DFT results

formula; space group; functional; result
D019 YAl3; P63/mmc; r2SCAN; "resistivity ρ_a at T = 300 K 23 micro-ohm cm; c-axis resistivity at 300 K 9.2 micro-ohm cm"
Au3Ba3Sn8; C2/m, no. 12; r2SCAN; ΔH_f -0.50 eV atom⁻¹